Q: What does r²SCAN+DMFT at 600 K with a fixed double counting, paramagnetic, with an assumed rate for phonons give for LuMn6AlGe5 (lutetium manganese aluminum germanide) (space group P-6m2, hexagonal) (double counting: fixed, bands: r2scan, kelvin: 600)?
A: The ρ(T = 600 K) calculated within DMFT is 192 μΩ-cm and the DMFT thermopower in the paramagnetic state at 600 K is -3 μV/K.

Task: estimate the r²SCAN+DMFT at 600 K, paramagnetic, with an assumed rate for phonons result for cubic perovskite strontium nickelate (remark: with mostly assumed scattering).
Answer: ρ(T = 600 K) calculated within DMFT 172 μΩ-cm and thermoelectric power calculated within DMFT at 600 K -31.2 μV/K